Computed values

According to DFT (r2SCAN), Ag₂CrFeO₄ [P2/m, no. 10] has a volume of the conventional unit cell (8 atoms) of 97.04 Å³.

At the DFT (PBEsol) level, MnPd₄Ti₃ [P4/mmm, no. 123] shows a volume of the unit cell of 115.1 Å³ and a number of atoms in the cell of 8.

According to DFT (PBEsol), Cu₂Ga₄In [C2/m, no. 12] has a unit cell volume (Z = 2) of 238.3 Å³.

According to Stillinger-Weber (force field), CdHg2Te3 [F222] (remark: doubtful: it relaxed to a cell whose proportions differ from the given one's by over 8%) has a cell volume (24 atoms) of 676.4 Å³ and a volume per atom of 28.18 Å³.

According to DFT (r2SCAN), MgPdTe [F4̄3m, no. 216] has a unit cell volume of 257.4 Å³, a number of formula units Z of 4 and a volume per atom of 21.45 Å³.

According to DFT (r2SCAN), AlSb₃Zr₅ [P6₃/mcm, no. 193] has a conventional cell volume of 382.1 Å³ and a number of atoms in the cell of 18.

According to DFT (r2SCAN), MnTaTi₃ [C2/m, no. 12] has a unit-cell volume (20 atoms) of 314.8 Å³.

According to MS-B86bl, SiZn₂ [Fm3̄m, no. 225] has a cell volume of 201.8 Å³ and a number of formula units Z of 4.

According to MACE-MPA-0+D3(BJ) (machine-learned potential), hexagonal barium dibromide has a unit cell volume (9 atoms) of 302.4 Å³ and a volume per atom of 33.60 Å³.

At the r2SCAN+D3(BJ) level, Ag₂Cu₂LaMg [P3̄m1, no. 164] shows a conventional cell volume of 116.0 Å³ and a number of formula units Z of 1.

At the PET-MAD-S 1.6 (machine-learned potential) level, HfAuIn [Cmcm] shows a unit cell volume (12 atoms) of 257.8 Å³ and a volume per atom of 21.48 Å³.

At the DFT (r2SCAN) level, discandium trisulfide [C2/m, no. 12] shows a conventional cell volume (30 atoms) of 650.4 Å³.

According to DFT (r2SCAN), Li2ZnGa [P-43m] has a volume of the conventional unit cell of 231.8 Å³, a number of atoms in the cell of 16 and a volume per atom of 14.49 Å³.

At the rigid-ion Morse (force field) level, tin(IV) oxide [P6₃/mmc, no. 194] shows a unit cell volume of 347.7 Å³ and a number of formula units Z of 4.

At the DFT (r2SCAN) level, Ga₃Sb₃TeZn [Pmm2, no. 25] shows a cell volume V (8 atoms) of 230.7 Å³.

According to DFT (r2SCAN), TcAl6 [Cmcm] has a unit-cell volume (28 atoms) of 443.8 Å³ and a volume per atom of 15.85 Å³.

According to DFT (PBEsol), Li₂NbO₂ [P3̄m1, no. 164] has a volume of the unit cell (5 atoms) of 44.18 Å³.

At the PBE+U level, spinel CdCr2S4 [Fd-3m] shows a cell volume of 1121 Å³, a number of formula units Z of 8 and a volume per atom of 20.02 Å³.

At the MACE-MPA-0 (machine-learned potential) level, Hf₂IrNbO₈ [Cmm2, no. 35] shows a cell volume V of 295.4 Å³ and a number of atoms in the cell of 24.

According to DFT (r2SCAN), AsAu₅S₄ [P1̄, no. 2] has a unit-cell volume (10 atoms) of 205.7 Å³.

At the DFT (r2SCAN) level, Ba₂Cu₂Nd₂O₁₁Ti₂ [P4/mmm, no. 123] shows a unit cell volume of 241.5 Å³ and a number of atoms in the cell of 19.

According to DFT (r2SCAN), Co₂MgSc₂ [P4/mbm, no. 127] has a unit cell volume (Z = 2) of 174.1 Å³.

According to EAM (force field), CoCuTi₂ [I4/mmm, no. 139] has a unit cell volume of 233.0 Å³, a number of atoms in the cell of 16 and a volume per atom of 14.56 Å³.

At the DFT (PBEsol) level, dizirconium silicide [I4/mcm, no. 140] shows a unit cell volume (Z = 4) of 226.5 Å³ and a volume per atom of 18.87 Å³.

At the r2SCAN+rVV10 level, Rb2Ag2HfS4 [C222] shows a unit cell volume (Z = 2) of 482.6 Å³.

According to r2SCAN+rVV10, CdPbTe₂ [P4̄2₁m, no. 113] has a volume of the unit cell of 267.8 Å³, a number of formula units Z of 2 and a volume per atom of 33.48 Å³.

According to r2SCAN+U, lanthanum cobaltate [C2/c, no. 15] has a unit-cell volume of 237.4 Å³ and a number of formula units Z of 4.

At the DFT (r2SCAN) level, Ir₃Os₂Y [P6/mmm, no. 191] shows a conventional cell volume (6 atoms) of 103.6 Å³.

At the DFT (r2SCAN) level, AlAuMg₂Pd [C2/c, no. 15] shows a cell volume (Z = 4) of 360.4 Å³.

At the DFT (r2SCAN) level, LuO₇Si₂Tl [C2, no. 5] shows a unit cell volume of 279.8 Å³ and a number of atoms in the cell of 22.

At the vdW-DF-cx level, strontianite (strontium carbonate) [Pnma, no. 62] shows a conventional cell volume of 255.8 Å³ and a number of formula units Z of 4.

According to hybrid DFT (HSE06), HgO₃Zn₂ [C2/m, no. 12] has a volume of the unit cell (12 atoms) of 145.7 Å³.